First-principles data

HSE06 gives interstitial H in wurtzite InAs (P63mc) an ε(+/0) − Ev of 0.47 eV and an Ec − ε(+/0) of 0.00 eV.

r2SCAN with HSE06 band edges gives Mn on Ga's site in GaAlN2 (I-42d) an ε(2+/+) − Ev of 1.05 eV, an Ec − ε(2+/+) of 3.18 eV, an Ec − ε(+/0) of 2.66 eV and an Ec − ε(0/-) of 1.86 eV.

HSE06 predicts that P_Ga in CuPt-ordered GaAs0.5P0.5 (site 3a at 0 0 0) has an ε(2+/+) − Ev of 1.01 eV, an Ec − ε(2+/+) of 0.85 eV, an ε(+/0) − Ev of 1.04 eV, an Ec − ε(+/0) of 0.81 eV, an ε(0/-) − Ev of 1.84 eV and an Ec − ε(0/-) of 0.01 eV.

r2SCAN with HSE06 band edges predicts that Vac_Se in ordered ZnTe0.125Se0.875 (F-43m, #216) (site 24g at 0.5 0.25 0.25) (remark: further charges may be stable) has an ε(2+/0) − Ev of 1.09 eV and an Ec − ε(2+/0) of 1.04 eV.

r2SCAN with HSE06 band edges gives O on N's site in YSc2N3 (P-3m1) (site 2d at 1/3 2/3 0.82) (remark: further charges may be stable; Its formation energy is below zero at every Fermi level, so either the crystal takes up this defect in bulk, or a competing phase that would limit it isn't listed) an ε(+/0) − Ev of 0.91 eV and an Ec − ε(+/0) of 0.00 eV.

r2SCAN predicts that Cd on Ga's site next to Mg on Ga's site in wurtzite GaN (P63mc) has an ε(0/-) − Ev of 0.21 eV and an ε(-/2-) − Ev of 0.76 eV.

r2SCAN+rVV10 with HSE06 band edges predicts that Se_Sb in SbAsSe3 (Pnma, #62) has an ε(+/-) − Ev of 0.42 eV and an Ec − ε(+/-) of 0.52 eV.

r2SCAN with HSE06 band edges gives C_N in Sr2GaGeN (P21/m, #11) an ε(0/-) − Ev of 0.15 eV and an Ec − ε(0/-) of 0.35 eV.

r2SCAN with HSE06 band edges gives Vac_N in Ba3Ca2Si2N6 (C2/c, #15) (site 8f at 0.06 0.45 0.37) an ε(3+/2+) − Ev of 0.40 eV, an Ec − ε(3+/2+) of 2.24 eV, an ε(2+/+) − Ev of 0.91 eV, an Ec − ε(2+/+) of 1.72 eV, an ε(+/0) − Ev of 2.36 eV and an Ec − ε(+/0) of 0.28 eV.

r2SCAN with HSE06 band edges gives Mg_Al in Cu2AlBSe4 (I-4, #82) an ε(0/-) − Ev of 0.10 eV and an Ec − ε(0/-) of 2.54 eV.

HSE06 predicts that interstitial V in epsilon-Ag2V4O11 (C2/m) has an ε(5+/4+) − Ev of 0.88 eV and an Ec − ε(5+/4+) of 1.01 eV.

HSE06 gives interstitial H in CoSbS3 (Pnma) an ε(+/0) − Ev of 0.63 eV and an Ec − ε(+/0) of 0.43 eV.